DFT results

## GaCoFeTa(110) (space group F-43m, No. 216), GaCoFeTa-terminated, with GaCoFeTa beneath
r²SCAN results
Fe surface-atom displacement along the outward normal, referenced to the slab center: 0.04 Å
Ta surface-atom displacement along the outward normal, referenced to the slab center: -0.07 Å
Ga surface-atom displacement along the outward normal, referenced to the slab center: 0.07 Å
Co surface-atom displacement along the outward normal, referenced to the slab center: -0.03 Å

## hcp lead, initial symmetry C2/m
PET-OMAD-S (machine-learned potential) results
bulk modulus B: 40 GPa
observed: bulk modulus 46.63 GPa (hcp, high-pressure phase, extrapolated to zero pressure, diamond anvil XRD)

## ZrY3N4 (space group Cmmm, No. 65)
r²SCAN results
R(450 nm): 22 %
R(550 nm): 11 %
R(633 nm): 2 %
R(650 nm): 1 %

## In5RhPa (space group P4/mmm, No. 123)
r²SCAN results
Vzz(Rh): -1.63 ×10²¹ V/m²
EFG asymmetry parameter η at the Rh site: 0.00